crystal; space group; method; result
tetragonal TiSiSb; P4/nmm; r2SCAN meta-GGA; "shear modulus 97.6 GPa; Young's modulus 229 GPa; Poisson ratio 0.17; density 6.10 g/cm³; hydrostatic bulk modulus 117 GPa; universal anisotropy index 0.15"
SrMgIn; P-62m; r2SCAN meta-GGA; "shear modulus 15.2 GPa; Young's modulus 39.6 GPa; Poisson ratio 0.30; density 4.09 g/cm³; hydrostatic bulk modulus 33.4 GPa; universal anisotropy index 4.6"
Ta3Ni4Si4; Immm; r2SCAN meta-GGA; "shear modulus 110 GPa; Young's modulus 284 GPa; Poisson ratio 0.29; density 10.3 g/cm³; hydrostatic bulk modulus 227 GPa; universal anisotropy index 0.29"
monoclinic LiSb3O8; P21/c; r2SCAN meta-GGA; "shear modulus 90.2 GPa; Young's modulus 226 GPa; Poisson ratio 0.25; density 6.11 g/cm³; hydrostatic bulk modulus 151 GPa; universal anisotropy index 1.1"
orthorhombic ordered LaTe2Se0.5S0.5; Amm2; r2SCAN+rVV10; "shear modulus 26.6 GPa; Young's modulus 67.4 GPa; Poisson ratio 0.26; density 6.37 g/cm³; hydrostatic bulk modulus 42.2 GPa; universal anisotropy index 2.0"
aragonite-type LaBO3; -; r2SCAN meta-GGA; "shear modulus 52 GPa; Young's modulus 135 GPa"
cubic Sn2Pd; Fm-3m; r2SCAN meta-GGA; "shear modulus 24.4 GPa; Young's modulus 67.3 GPa; Poisson ratio 0.38; density 8.39 g/cm³; hydrostatic bulk modulus 90.5 GPa; universal anisotropy index 0.00"
hexagonal ordered SrCuAs0.5P0.5; P-6m2; r2SCAN meta-GGA; "shear modulus 48.2 GPa; Young's modulus 117 GPa; Poisson ratio 0.21; density 5.25 g/cm³; hydrostatic bulk modulus 66.4 GPa; universal anisotropy index 0.24"
V2O2(CN2); P-3m1; r2SCAN meta-GGA; "shear modulus 44.4 GPa; Young's modulus 123 GPa; Poisson ratio 0.39; density 4.07 g/cm³; hydrostatic bulk modulus 177 GPa; universal anisotropy index 3.7"
Sr5As3O12Cl apatite; -; r2SCAN meta-GGA; "shear modulus 34 GPa; Young's modulus 87 GPa"
orthorhombic AlInCa2S5; Cmc21; r2SCAN meta-GGA; "shear modulus 24.0 GPa; Young's modulus 61.9 GPa; Poisson ratio 0.29; density 3.26 g/cm³; hydrostatic bulk modulus 46.8 GPa; universal anisotropy index 2.4"
trigonal Ru2SrBa3O9; P-3m1; r2SCAN meta-GGA; "shear modulus 62.2 GPa; Young's modulus 157 GPa; Poisson ratio 0.26; density 6.35 g/cm³; hydrostatic bulk modulus 104 GPa; universal anisotropy index 0.71"
tetragonal Ni4Sc3B4C3; I4/mmm; r2SCAN meta-GGA; "shear modulus 101 GPa; Young's modulus 259 GPa; Poisson ratio 0.28; density 5.15 g/cm³; hydrostatic bulk modulus 197 GPa; universal anisotropy index 0.36"
rhombohedral ordered W0.5Mo0.5O3; R3; r2SCAN+U; "shear modulus 27 GPa; Young's modulus 67 GPa"
hexagonal MoMnS4; P-6m2; r2SCAN+rVV10; "shear modulus 31.3 GPa; Young's modulus 76.9 GPa; Poisson ratio 0.23; density 4.34 g/cm³; hydrostatic bulk modulus 35.1 GPa; universal anisotropy index 4.8"
trigonal Mg5BaAs4; P-3m1; r2SCAN meta-GGA; "shear modulus 27.8 GPa; Young's modulus 71.1 GPa; Poisson ratio 0.28; density 3.86 g/cm³; hydrostatic bulk modulus 53.7 GPa; universal anisotropy index 0.70"